DFT results

[DFT (LDA)] orthorhombic Ru2Ge3, Ni_i: binding energy Eb of one inserted Ni atom = -0.81 eV, partial atomic volume of a single added Ni atom = 10.5 Å^3, M_tot(host cell + one Ni atom) − M_tot(host cell) = 0.00 μB